Computed values

crystal  space group  theory  result
YCoPd2Ga4  R-3m  r2SCAN meta-GGA  volume of the unit cell (hexagonal axes) 393.1 Å³; number of atoms in the cell 24; volume per atom 16.38 Å³
In3GaS4  I-42m  DFT-LDA  volume of the unit cell 359.9 Å³; number of formula units Z 2
Zr2CaSrO6  Cmmm  rigid-ion Morse (force field)  volume of the unit cell 274.8 Å³; number of formula units Z 2
CuLu2CsTeSe3  P3m1  r2SCAN+rVV10  volume of the unit cell (8 atoms) 222.9 Å³
Ga6In  P4/nbm  r2SCAN meta-GGA  volume of the unit cell (Z = 2) 274.0 Å³
Hf2VSe3Te3  P3m1  PBE+D3(BJ)  volume of the unit cell 223.1 Å³; number of formula units Z 1
ZnMg2O3  P-3m1  r2SCAN meta-GGA  volume of the unit cell (6 atoms) 56.46 Å³
Hg8S6TeSe  Pm  Stillinger-Weber (force field)  volume of the unit cell 422.5 Å³; number of atoms in the cell 16; volume per atom 26.40 Å³